PBE+D3 predicts that RbY(TeO<sub>3</sub>)<sub>2</sub> (Pnma) has a unit cell volume (40 atoms) of 718.8 Å³.
PET-OMat-S (machine-learned potential) gives PbHgSeTe (P3m1) a unit cell volume (8 atoms) of 311.4 Å³.